crystal	space group	case	functional	remark	result	experiment
Cu2S3SeSnZn	P1, #1	-	HSE06 + SOC	-	n_i(600 K) 3.1e+14 cm^-3; n_i(900 K) 3e+16 cm^-3	-
Zn2In2S5	R3m	electrons	r2SCAN + SOC	The undoped crystal's own electrons and holes change the coefficient by 10 μV/K or more up to 10¹⁸ per cm³ at 600 K and up to 10¹⁹ at 900 K, and the second set's often at heavier doping and lower temperature too. Those values hang on the gap, and on giving electrons and holes the same relaxation time. r2SCAN usually makes a gap too narrow. HSE06 gives these bands a gap of 0.85 eV	thermoelectric power (TEP) at 600 K with doping of 1e+18 per cubic centimetre -268 μV/K; thermoelectric power (TEP) at 600 K with doping of 1e+19 per cubic centimetre -188 μV/K; thermoelectric power (TEP) at 600 K with doping of 1e+20 per cubic centimetre -64 μV/K	-
magnesium metasilicate post-perovskite	Cmcm, #63	under +2.25% shear between [010] and [100]	DFT-PBEsol	-	wavenumber of the lowest-lying optical phonon at the Brillouin zone centre (negative if imaginary) 203.3 cm⁻¹	-
PtCoO2 (01−12) (delafossite structure) with an Ir (111) overlayer	-	-	r2SCAN+rVV10	-	ideal work of separation 2.36 J m-2; work of adhesion (capped at twice the metal surface energy) 2.36 J m-2; wetting angle θ 101 degrees; interfacial separation 1.99 angstrom	-
Pd/InAs (110) interface	-	-	r2SCAN with HSE06 band edges	this method failed a lab check: a barrier's change between two contacts on one III–V crystal; this method failed a lab check: a barrier's change between two nitrides or other such compounds on Si or Ge	n-type SBH -0.32 eV; p-type SBH 0.57 eV	-
GaNi6Sc2	C2/m, #12	-	DFT-r2SCAN	-	bare intraband plasma frequency ħω_p 3.10 eV; lowest unscreened intraband plasma energy over electric-field directions 2.70 eV; lowest bulk plasmon energy 13.12 eV; LSPR quality factor −ε′/ε″ (λ = 633 nm) 0.24; solar absorptance of an opaque sample 37 %; VLT (10 nm film) 23 %	-
MoSc2Si2	P4/mbm, #127	(100) slab, 13.3 Å thick	DFT-HSE06	-	density of states N(E) averaged over approximately E_F ± 0.2 eV 0.469 states/eV per atom	-
ordered Ga0.5Al0.5N	P4/mmm, #123	uniaxial [100] strain of +1.5%	PET-MAD-S 1.6+D3(BJ) (machine-learned potential)	-	mean atomic volume 9 Å³/atom	-
Ca5Mg4Y	Pmmm, #47	-	DFT-r2SCAN	-	ΔE_f 0.0 eV atom⁻¹	-
FNiSb	Pmmn, #59	(021) slab, NiSb termination above 2 F	DFT-r2SCAN	-	Δz of surface Ni (positive away from the slab center) -1.74 angstrom; Δz of surface Sb (positive away from the slab center) -0.01 angstrom	-
HfSe2S	P21/m	-	r2SCAN+rVV10	-	mean atomic volume 22 Å³/atom	-
C4H8Cl2GeO2	C2/c, #15	-	r2SCAN+rVV10	-	shortest H–C distance 1.09 angstrom; shortest C–O distance 1.44 angstrom; shortest Ge–Cl distance 2.30 angstrom	-
Co3Y	Cmcm, #63	(021) slab	DFT-r2SCAN	-	E_surf 1.8 J m-2	-
AsCrSe4	C2/m, #12	all spins aligned parallel	r2SCAN+rVV10	-	computed bandgap 0.0 eV	-
GeLa2Pt3	Fmmm, #69	-	DFT-r2SCAN	-	450 nm reflectance 44 %; 550 nm reflectance 42 %; 633 nm reflectance 52 %; 650 nm reflectance 54 %	-
La2O5Se	Aem2, #39	-	rVV10	-	computed bandgap 3.1 eV	-
OTi3	P-31c, #163	-	DFT-r2SCAN	-	mean vibrational wavenumber of the Ti sublattice 247 cm⁻¹; mean vibrational wavenumber of the O sublattice 435 cm⁻¹	-
scandium(II) oxide (ScO)	P63/mmc, #194	-	DFT-r2SCAN	-	N(E_F) 0.30 per eV per atom	-
beta-niobium subnitride	-	-	DFT-PBEsol	-	resistivity ρ at 300 K 26 micro-ohm cm	Nb2N (β, hexagonal close-packed, P63/mmc): resistivity 142 μΩ cm
β-plumbic oxide	-	-	DFT-PBEsol	-	ΔE_f -0.9 eV atom⁻¹	formation enthalpy -277 kJ/mol, or -0.957 eV/atom (tetragonal)
C12H16Cl4N2Pd	C2/m, #12	-	r2SCAN+rVV10	-	Cl quadrupolar coupling magnitude 35.1 MHz; highest zero-field quadrupole resonance frequency of the Cl nuclei 17.6 MHz	-
Gd4Zr3O12	P-1	at 300 K	DFT-r2SCAN	-	median mean free path Λ of thermal energy carriers 42 nm; median velocity of the phonons responsible for heat conduction 3.1 km/s; median τ of heat-carrying phonons 12 ps	-
lithium dihydrogen phosphite (LiH2PO3)	Pna21, #33	-	DFT-r2SCAN	-	heat capacity per unit mass at constant volume and 298 K 1.03 J g⁻¹ K⁻¹	-
quartz-type germanium(IV) oxide	-	nearest-neighbor Si_Ge–Vac_Ge pair	DFT-HSE06	Si_Ge–v_Ge(-4) may not be converged; Si_Ge–v_Ge can rearrange into a lower defect; v_Ge(-4) may not be converged; v_Ge can rearrange into a lower defect	binding energy of the complex for Fermi energy at the conduction band edge (energy released on pairing) -0.37 eV	-
Ge2TiV	Pmm2, #25	-	DFT-r2SCAN	-	density of states N(E) averaged over approximately E_F ± 0.2 eV 0.599 states/eV per atom; mean magnitude of the group velocity on the Fermi surface 4.352 10⁵ m/s	-
ordered CaBr0.5Cl1.5	R-3m, #166	-	r2SCAN+rVV10	-	energy above the convex hull 24 meV per atom; E_coh per atom 4.30 eV atom⁻¹; density 2.57 g/cc	-
Zr2Ag2Tl3Sn	Fmmm	-	r2SCAN+SOC	doubtful: it includes the strain energy of another functional's geometry	ΔE_f -0.1 eV atom⁻¹	-
full-Heusler TiFe2Ge	Fm-3m	-	PBEsol+DMFT	-	largest persistent d-electron local moment in the paramagnet 0.074 μB; highest instantaneous on-site magnetic moment of the d electrons 1.636 μB	-
BaHfP2	R-3m, #166	-	DFT-HSE06	-	density of states N(E) averaged over approximately E_F ± 0.2 eV 0.087 states/eV per atom	-
Ag2CuRbTe2	C2/m, #12	(110) slab	r2SCAN+rVV10	-	E_surf 0.4 J m-2	-
Cu4RhSc	F-43m, #216	point defect Lu_Sc, 1 in every 4 substituted	rev-vdW-DF2	-	density of states N(E) averaged over approximately E_F ± 0.4 eV 0.609 states/eV per atom	-
Au2ZnSnS3Te	Cm	-	PET-MAD-S 1.6 (machine-learned potential)	-	wavenumber of the lowest-lying optical phonon at the Brillouin zone centre (negative if imaginary) 32.83 cm⁻¹	-